Calculations on RbCeCuSe$_3$ (Cmcm, No. 63) with r²SCAN+rVV10 yield a shear modulus G of 19 GPa and a Young's modulus E of 48 GPa.

Calculations on Nb$_6$FePt (Pm-3, No. 200) with r²SCAN yield a shear modulus G of 93.2 GPa, a Young's modulus E of 241 GPa, a Poisson ratio of 0.30, a mass density of 9.87 g/cc, a bulk modulus of elasticity of 196 GPa and an A$_U$ of 0.56.

Calculations on HfNb$_2$S (P4/nmm, No. 129) with r²SCAN yield a shear modulus G of 46.5 GPa and a Young's modulus E of 118 GPa.

Calculations on Ba3SrS4 (Cmmm) with r²SCAN+rVV10 yield a shear modulus G of 28.3 GPa, a Young's modulus E of 71.0 GPa, a Poisson ratio of 0.25, a mass density of 4.16 g/cc, a bulk modulus of elasticity of 48.2 GPa and an A$_U$ of 0.87.